First-principles data

We ran r2SCAN on RbReF8 in P4/nmm and found that its energy above the hull (EAH) is 0.0 meV/atom, its E_coh per atom is 4.01 eV atom⁻¹, its density ρ is 4.95 g/cm3 and its heat of formation with spin-orbit effects included is -2.473 eV atom⁻¹.
When C6H6CoNO3P in P-1 is calculated with r2SCAN+rVV10, the energy above the hull (EAH) is 157 meV/atom, the E_coh per atom is 5.11 eV atom⁻¹ and the density ρ is 2.17 g/cm3.
We ran r2SCAN on BaCa₂Ge₃O₉ in P1̄ and found that its energy above the hull (EAH) is 0.0 meV/atom, its E_coh per atom is 5.43 eV atom⁻¹ and its density ρ is 4.48 g/cm3.
When Rb₂EuMgSb₂ in P4̄m2 is calculated with r2SCAN+rVV10, the energy above the hull (EAH) is 19 meV/atom, the E_coh per atom is 2.73 eV atom⁻¹, the density ρ is 4.30 g/cm3 and the heat of formation with spin-orbit effects included is -0.819 eV atom⁻¹.
When MnCrF5 (orthorhombic) is measured, the density is 3.73 g/cm³ (X-ray density). We ran r2SCAN+U on MnCrF5 in C2/c and found that its energy above the hull (EAH) is 15 meV/atom and its density ρ is 3.71 g/cm3.
In experiments on Sc2Zr5O13 (R-3), the density is 5420 kg/m³. When Sc2Zr5O13 in R3 is calculated with r2SCAN, the energy above the hull (EAH) is 38 meV/atom, the E_coh per atom is 7.40 eV atom⁻¹ and the density ρ is 5.45 g/cm3.
We ran r2SCAN+U on CaNiGe₂O₆ in P2₁/c and found that its energy above the hull (EAH) is 22 meV/atom and its density ρ is 4.85 g/cm3.
When MnCr₂Se₂S₂ in F4̄3m is calculated with r2SCAN, the energy above the hull (EAH) is 11 meV/atom, the E_coh per atom is 4.02 eV atom⁻¹ and the density ρ is 4.53 g/cm3.